DFT results

formula; space group; system; functional; remark; Sommerfeld parameter γ [mJ/(mol K²)]
cubic TiCo; Pm-3m, cubic; (110) in-plane biaxial strain of +1%; PBEsol+DMFT; -; 9.778
V3Te2; I4/mmm; -; PBEsol+DMFT; -; 11.420
CsCl-type TiAu; -; -; PBEsol+DMFT; -; 14.006
hexagonal YNi2Al3; P6/mmm, hexagonal; fixed YPd2Al3 cell; PBEsol+DMFT; -; 8.292
Heusler TiCo2Sn; Fm-3m; -; PBEsol+DMFT; -; 25.996
TiSe; P-6m2; -; PBEsol+DMFT; -; 0.954
orthorhombic HfRhPt; Imm2, orthorhombic; fixed TaRhPt cell; PBEsol+DMFT; -; 4.662
hexagonal Mg2NiTe3; P6322, hexagonal; -; PBEsol+DMFT; not the ground state; 11.520